Compound & Symmetry & System & Functional & VBM depth below vacuum [eV] \\
\hline
(11-20) AlInPSb surface & P3m1 & 6.3 Å slab & HISS & 5.64 \\
strontium scandium gallium telluride Sr2ScGaTe5 & Cmc21 & (010) surface, terminated by ScTe over Te, from the bulk band edges & HSE06 & 5.41 \\
Ag3Ga2AlSe6 & I-4 & (103) surface, ending in 3 Ag over 3 Se, 3 Ag, 3 Se and GaAl2, from the bulk band edges & HSE06 & 5.95 \\
(112) Sr5Sb3F surface & I4/mcm & terminated by Sb over Sr, from the bulk band edges & HSE06 & 3.61 \\